Computed values

compound & symmetry & theory & result & experimental value \\
\hline
orthorhombic CsNa$_{2}$Gd$_{2}$BO$_{11}$P$_{2}$ & Cmcm & r2SCAN & E above hull 0.0 meV/atom; atomization energy per atom 5.81 eV per atom; theoretical density 4.33 g/cc & - \\
triclinic La$_{2}$Pb$_{4}$O$_{7}$ & P$\bar{1}$ & r2SCAN+rVV10 & E above hull 0.0 meV/atom; atomization energy per atom 5.38 eV per atom; theoretical density 8.01 g/cc; formation enthalpy with spin-orbit coupling -2.174 eV per atom & - \\
triclinic C$_{12}$H$_{32}$N$_{2}$O$_{20}$P$_{4}$Sn$_{6}$ & P$\bar{1}$ & r2SCAN+rVV10 & E above hull 78 meV/atom; atomization energy per atom 4.46 eV per atom; theoretical density 2.90 g/cc; formation enthalpy with spin-orbit coupling -0.922 eV per atom & - \\
triclinic C$_{20}$H$_{22}$Br$_{2}$N$_{2}$O$_{2}$ & P$\bar{1}$ & r2SCAN+rVV10 & E above hull 168 meV/atom; atomization energy per atom 4.85 eV per atom; theoretical density 1.72 g/cc & - \\
Ba3CaS4 & Cmmm & r2SCAN+rVV10 & E above hull 56 meV/atom; atomization energy per atom 5.05 eV per atom; theoretical density 3.99 g/cc & - \\
K4Os2OCl10 & I4/mmm & r2SCAN+rVV10 & E above hull 0.0 meV/atom; atomization energy per atom 3.73 eV per atom; theoretical density 3.57 g/cc; formation enthalpy with spin-orbit coupling -1.562 eV per atom & - \\
orthorhombic Bi$_{2}$GaRb$_{2}$Cs & Ibam & r2SCAN+rVV10 & E above hull 44 meV/atom; atomization energy per atom 2.20 eV per atom; theoretical density 4.93 g/cc; formation enthalpy with spin-orbit coupling -0.433 eV per atom & - \\
tetragonal Zn$_{3}$As$_{2}$ & P4$_{2}$/nmc & r2SCAN & E above hull 0.0 meV/atom; atomization energy per atom 2.25 eV per atom; theoretical density 5.66 g/cc & density 5.578 g/cm³ (D5_9, tetragonal) \\
triclinic C$_{18}$H$_{32}$CuN$_{2}$O$_{8}$P$_{2}$ & P$\bar{1}$ & r2SCAN+rVV10 & E above hull 127 meV/atom; atomization energy per atom 4.55 eV per atom; theoretical density 1.61 g/cc & - \\
AgRuF7 & P21/c & r2SCAN & E above hull 0.0 meV/atom; atomization energy per atom 3.46 eV per atom; theoretical density 4.40 g/cc & - \\
RbCdCrBr6 & P312 & r2SCAN+U+rVV10 & E above hull 52 meV/atom; theoretical density 3.99 g/cc & - \\
C3H8N2O & P21/c & r2SCAN+rVV10 & E above hull 60 meV/atom; atomization energy per atom 4.26 eV per atom; theoretical density 1.28 g/cc & - \\
rhombohedral PdRbCsH$_{2}$ & R3m & r2SCAN+rVV10 & E above hull 28 meV/atom; atomization energy per atom 2.42 eV per atom; theoretical density 3.64 g/cc & - \\
Na3La2NpTe6 & C2/m & r2SCAN+rVV10 & E above hull 0.0 meV/atom; atomization energy per atom 4.19 eV per atom; theoretical density 5.55 g/cc; formation enthalpy with spin-orbit coupling -1.505 eV per atom & - \\
orthorhombic IrPSe & Pca2$_{1}$ & r2SCAN & E above hull 0.0 meV/atom; atomization energy per atom 5.10 eV per atom; theoretical density 10.1 g/cc; formation enthalpy with spin-orbit coupling -0.746 eV per atom & IrPSe (pyrite-type derivative): density 10.3 g/cm³ (298 K, ordered, X-ray density) \\
orthorhombic PdTlRbBr4 & Pmmm, no. 47 & r2SCAN+rVV10 & E above hull 15 meV/atom; atomization energy per atom 2.96 eV per atom; theoretical density 4.90 g/cc; formation enthalpy with spin-orbit coupling -0.994 eV per atom & - \\
cubic OsCeNaH$_{6}$ & F$\bar{4}$3m & r2SCAN & E above hull 0.0 meV/atom; atomization energy per atom 3.58 eV per atom; theoretical density 6.24 g/cc; formation enthalpy with spin-orbit coupling -0.561 eV per atom & - \\
La2ScTiO6 & P21/c & r2SCAN+U & E above hull 3 meV/atom; theoretical density 5.98 g/cc & - \\
triclinic Cr$_{2}$PdNa$_{2}$O$_{8}$ & P$\bar{1}$ & r2SCAN & E above hull 5 meV/atom; atomization energy per atom 4.51 eV per atom; theoretical density 3.60 g/cc & - \\
rhombohedral UHSI & R3m & r2SCAN+rVV10 & E above hull 76 meV/atom; atomization energy per atom 4.40 eV per atom; theoretical density 7.13 g/cc; formation enthalpy with spin-orbit coupling -1.182 eV per atom & - \\
cubic FeNbAs & F$\bar{4}$3m & r2SCAN & E above hull 79 meV/atom; atomization energy per atom 5.10 eV per atom; theoretical density 8.18 g/cc & - \\
triclinic InTlAs$_{2}$O$_{7}$ & P$\bar{1}$ & r2SCAN & E above hull 0.0 meV/atom; atomization energy per atom 4.20 eV per atom; theoretical density 5.61 g/cc; formation enthalpy with spin-orbit coupling -1.443 eV per atom & density 5.66 g/cm³ (triclinic, single crystal, calculated from X-ray cell) \\
rhombohedral Tc$_{2}$NaCsO$_{8}$ & R$\bar{3}$m & r2SCAN & E above hull 21 meV/atom; atomization energy per atom 4.88 eV per atom; theoretical density 3.75 g/cc & - \\
orthorhombic Ca$_{2}$RbIO$_{6}$ & Pnnm & r2SCAN & E above hull 0.0 meV/atom; atomization energy per atom 4.24 eV per atom; theoretical density 4.30 g/cc; formation enthalpy with spin-orbit coupling -1.912 eV per atom & - \\